Calculated properties

formula, symmetry, case, theory, remark, result, experiment
AgZn₈, I4/mmm, -, r2SCAN, -, D(E_F) 0.30 per eV per atom, -
Ag₆Al, R3̄, -, r2SCAN, -, ε_2^inter(3 eV) 5.5; ε_2^inter(5 eV) 3.7, -
Ba₂Cu₄Sb₃As, P4̄m2, -, r2SCAN, -, average atomic basin volume of barium from Bader analysis 25.5 Å^3; average atomic basin volume of copper from Bader analysis 16.1 Å^3; average atomic basin volume of antimony from Bader analysis 29.2 Å^3; average atomic basin volume of arsenic from Bader analysis 24.5 Å^3, -
K5InBr6, C2/m, -, r2SCAN+rVV10, -, occupied Br 4p band centre relative to the VBM -1.95 eV, -
Y₂ZnS₄, Pnma, "vanadium at the Zn position, Δμ at the growth limit of lowest defect ΔH_f", r2SCAN with HSE06 band edges, further charges may be stable, "E_f(q = -3, E_F = E_VBM) 11.56 eV", -
Be2(BO3)F, R-3c, "(0001) surface, ending in half a plane of F over Be, from the bulk band edges", HSE06, -, surface EA 3.02 eV, -
MoO₃, Pnma, mobile holes (h⁺), HSE06 with spin–orbit coupling, -, "S (600 K, doping 1e+18 cm⁻³) 815 uV/K; S (600 K, doping 1e+19 cm⁻³) 617 uV/K; S (600 K, doping 1e+20 cm⁻³) 419 uV/K; S (600 K, doping 1e+21 cm⁻³) 224 uV/K", -
RuGaGe, F-43m, -, LDA, -, V/N 16.2 Å³ per atom, -
Ti₈Zn, I4/mmm, -, r2SCAN, -, ρ_calc 4.87 g/cm³, -
"cubic Ni₃Si(100) on top of cubic KZnF₃(100), coincidence cell 2", -, -, r2SCAN+rVV10, -, interface dipole 0.610 eV, -
Cu₃AuS₂, R3̄m, -, r2SCAN shifted to the HSE06 gap, -, refractive index perpendicular to the c axis at 589 nm 2.70; index of refraction along c at a wavelength of 589 nm 2.83, -
PtPdCuSn, I4̄m2, -, r2SCAN, without LO-TO splitting, maximum zone-center phonon frequency (no LO-TO splitting) 185 cm⁻¹, -
C₃₆H₃₄N₂NiO₆(011̄) surface, P1̄, "H termination above H (out of C₂OH), H, CH, H, H (out of CH₂), C₂H (out of C₃H₂), C (out of CN), N (out of CN), CH (out of C₃H₂), CH (out of CH₂), H, C, C₂O (out of C₂OH) and 3 H", r2SCAN+rVV10, -, calculated electronic band gap of the surface 2.07 eV, -
8H-ZnS, -, -, r2SCAN, -, mean coefficient of linear thermal expansion at 100 K 2.3 ×10⁻⁶ K⁻¹; mean coefficient of linear thermal expansion at 200 K 5.9 ×10⁻⁶ K⁻¹; mean coefficient of linear thermal expansion at 300 K 7.1 ×10⁻⁶ K⁻¹; mean coefficient of linear thermal expansion at 400 K 7.6 ×10⁻⁶ K⁻¹; mean coefficient of linear thermal expansion at 500 K 7.9 ×10⁻⁶ K⁻¹; mean coefficient of linear thermal expansion at 700 K 8.1 ×10⁻⁶ K⁻¹, ZnS (phase not stated): linear thermal expansion coefficient 6.7 10⁻⁶/K
CuPdBr₄, C2/m, -, r2SCAN+rVV10, -, energy above hull (E_hull) 27 meV atom⁻¹; crystal binding energy relative to isolated atoms 2.80 eV/atom; ρ_calc 5.12 g/cm³, -
Mo3SeCl7, P3m1, -, r2SCAN+U+rVV10, -, ρ_calc 3.77 g/cm³, -